Calculated properties

BeSnN2 (Pna21) was studied in DFT (r2SCAN), where its C11 equals 306 GPa, its C12 equals 106 GPa, its C13 equals 91.2 GPa, its C22 equals 312 GPa, its C23 equals 83.5 GPa and its C33 equals 344 GPa.
Within DFT (r2SCAN), the silver scandium fluoride Ag2ScF6 (Pnnm) is found to have a C44 of 12.2 GPa, a C55 of 4.1 GPa and a C66 of 10.2 GPa.
Within DFT (r2SCAN), a WSi2 contact to Si(111) is found to have a γ_int of 1.73 J m-2.
Ba1 F1 Se2 Y1 (P4/mmm) was studied in r2SCAN+D3(BJ), where its theoretical E_g (direct) equals 2.219 eV.
Cr1 K2 O12 Te3 (C2/m) was studied in hybrid DFT (HSE06), where its theoretical energy band gap equals 2.3 eV.
Within r2SCAN+SOC, the sodium copper phosphide Na2CuP (Cmcm) is found to have a spin-orbit-induced spin splitting in the valence band of 0.00 meV, a valence-band spin-splitting coefficient α of 0.00 eV Å, a SOC-induced conduction-band spin splitting of 0.00 meV and a SOC-induced spin-splitting parameter α (conduction band) of 0.00 eV Å.
Within rMS-RPBEl, Ti2Nb2WRu3 intermetallic (P4mm) is found to have a ΔE_f of -0.4 eV/atom.
K5AgBr6 (C2/m) was studied in r2SCAN+rVV10, where its effective mass of holes in the [10−1] direction equals 6.1 m_0 and its effective mass of holes in the [101] direction equals 14 m_0.
Li2FeSiO4 (Pnma) was studied in r2SCAN+U, where its number of 3d electrons per iron atom in filled states equals 6.2, its centroid of the occupied Fe 3d PDOS (E_VBM = 0) equals -3.28 eV, its number of 3p electrons per silicon atom in filled states equals 0.9, its centroid of the occupied Si 3p PDOS (E_VBM = 0) equals -5.49 eV, its number of 2p electrons per oxygen atom in filled states equals 5.3 and its centroid of the occupied O 2p PDOS (E_VBM = 0) equals -3.93 eV.
AuLu/Al2O3 was studied in DFT (r2SCAN) (remark: a learned potential made the glass), where its electrode work function (WF) after interface cleavage equals 3.17 eV and its unrelaxed interfacial separation energy per unit area equals 2.54 J m-2.
Within DFT (r2SCAN), TiNiPtIn intermetallic (F-43m) is found to have a N(E_F) with SOC of 0.81 per eV per atom.
BaSrTi2N4 (I-4) was studied in DFT (r2SCAN), where its direction-averaged optical dielectric constant equals 6.657, its static refractive index n(0) averaged over directions equals 2.580 and its optical anisotropy Δn (n_e − n_o) equals -0.113.
Within r2SCAN+U, Ba3Fe2PtO9 (P-3m1) is found to have a plasma frequency of 1.11 eV, an rms band velocity at the Fermi level of 1.47 ×10⁵ m/s, a λ × ρ_0 of 66.5 ×10⁻¹⁶ Ω m², an ω_p,min of 0.10 eV, a largest intraband plasma frequency of 1.35 eV and a ρλ along the most favorable axis of 44.5 ×10⁻¹⁶ Ω m².
Within hybrid DFT (HSE06), Hg6SSeTe4 (P3m1) (on the lattice of Cd6SSeTe4) is found to have a theoretical energy band gap of 0.0 eV.
Electrons in Mg2Si2AsP3 (C2) was studied in r2SCAN+SOC, where its 600 K Seebeck coefficient when doped to 1e+18 carriers per cubic centimeter equals -456 μV/K, its 600 K Seebeck coefficient when doped to 1e+19 carriers per cubic centimeter equals -263 μV/K and its 600 K Seebeck coefficient when doped to 1e+20 carriers per cubic centimeter equals -115 μV/K.
Al1 P3 Si1 (Pnma) was studied in r2SCAN shifted to the HSE06 gap, where its static refractive index n(0) equals 3.39, its ion-clamped dielectric constant equals 11.5, its refractive index at 589 nm equals 3.86, its long-wavelength refractive-index anisotropy equals 0.091, its double refraction for 589 nm light equals 0.100 and its optical absorption edge at 1 μm⁻¹ (direct transitions only) equals 2.30 eV.
Within MACE-MPA-0 (machine-learned potential), the barium cadmium indium oxide Ba2CdIn2O6 (C2/m) (remark: without LO-TO splitting) is found to have a highest optical phonon frequency at Γ of 607 cm^-1.
The Au_Zr + Zr_Au antisite pair in ZrAu4 intermetallic (Pnma) (charge: 0) was studied in DFT (r2SCAN), where its ΔE for site exchange of a nearby atom pair equals 1.36 eV.
Mn2CoPtN (P4/mmm) was studied in DFT (r2SCAN), where its electric field gradient V_zz at Mn equals -3.31 ×10²¹ V/m², its Mn-site field-gradient asymmetry parameter equals 0.43, its absolute value of the nuclear quadrupole coupling constant of manganese equals 26.4 MHz, its maximum manganese nuclear quadrupole resonance (NQR) frequency equals 7.65 MHz, its electric field gradient V_zz at Co equals -3.87 ×10²¹ V/m² and its Co-site field-gradient asymmetry parameter equals 0.30.
Within r2SCAN+U+rVV10, RbCuMn2Cl8 (P-3) is found to have a volume per atom of 24 A^3/atom.
the potassium strontium plutonium oxide K3Sr2PuO6 (C2/m) was studied in DFT (r2SCAN), where its energy above hull (E_hull) equals 0.0 meV per atom, its cohesion energy equals 4.80 eV/atom, its ρ equals 5.02 g/cc and its E_form (SOC) equals -2.623 eV/atom.
Pd substituting for Au in AuCu3 (Pmmm) (1 in 8) was studied in hybrid DFT (HSE06), where its electronic DOS in a window of about ±0.4 eV centered on the Fermi energy equals 0.230 states/eV per atom.
a WNi4 contact to CdS(000-1) was studied in r2SCAN with HSE06 band edges (remark: this method failed its lab check), where its electron Schottky barrier equals 1.53 eV and its hole Schottky barrier equals 0.64 eV.
Within PBEsol+DMFT, CrAu8 intermetallic (I4/mmm) is found to have a largest lasting magnetic moment of any d shell in the paramagnetic regime of 4.479 μ_B and a max. instantaneous d moment of 4.541 μ_B.